Simulation summary

Crystal; Symmetry; Method; Result
TiCr2AlC2; P63/mmc; GGA-PBEsol; "cell volume 127.1 Å³; number of atoms in the cell 12; volume per atom 10.59 Å³"
Mn₇ReN₂; P4/mmm, No. 123; r²SCAN; cell volume (10 atoms) 121.0 Å³
Mn₂LiKO₅; P1, No. 1; r2SCAN+U; cell volume (18 atoms) 223.2 Å³
CdK₂O₂; C2/c, No. 15; r²SCAN; "cell volume 389.0 Å³; number of atoms in the cell 20"